Calculated properties

1. Be₃CoSe₄ (I4̄2m, #121): r2SCAN net magnetisation 0.00 μB per formula unit
2. EuZnSn₃ (I4mm, #107): r2SCAN+rVV10 net magnetisation 0.00 μB per formula unit
3. HfZrPt6 (P63/mmc): r2SCAN net magnetisation 0.00 μB per formula unit
4. CaYScO₄ (P4₁22, #91): r2SCAN+U net magnetisation 0.00 μB per formula unit